Simulation summary

r2SCAN run on Ta3Co4Ge2Si2 (Immm) finished: density = 11.23 g cm⁻³, nearest-neighbor distance averaged over all atoms = 2.391 angstrom, cell length a = 3.710 angstrom, unit-cell edge length b = 6.357 angstrom, length of lattice vector c = 12.29 angstrom, avg. 1NN shell distance (Ta site) = 2.705 angstrom
r2SCAN+rVV10 run on amorphous Al88Hf12 oxide (remark: a learned potential made the glass) finished: density = 4.166 g cm⁻³, E = 163 GPa, average coordination number of the cations = 4.81, mean bond length = 1.856 angstrom, per-atom formation energy = -3.29 eV atom⁻¹
r2SCAN+U run on Ni2CoFe3(PO4)6 (R3) finished: density = 3.55 g cm⁻³
r2SCAN run on Y3B2 (Pmma) finished: density = 4.58 g cm⁻³, E_compound − E_competing phases = 19 meV per atom, cohesive energy per atom = 5.31 eV atom⁻¹, Fermi-level density of states = 0.51 per eV per atom